Simulation summary

r2SCAN gives the (301) face of tetragonal Cu8Ge (space group I4/mmm) an adsorption energy of whole H2O in r2SCAN of -0.34 eV.